[DFT-PBE] lithium metaaluminate (LiAlO2) (P63mc): unit cell volume (Z = 4) = 133.1 Å³
[PET-OMat-S (machine-learned potential)] MgCoIr2B (P4/mmm): unit cell volume (Z = 1) = 65.88 Å³, volume per atom = 13.18 Å³
[DFT (r2SCAN)] GaInLi2S4 (I-4): unit cell volume (16 atoms) = 344.5 Å³
[DFT-PBEsol] theta-CuGa2 (P4/mmm): unit cell volume (3 atoms) = 48.20 Å³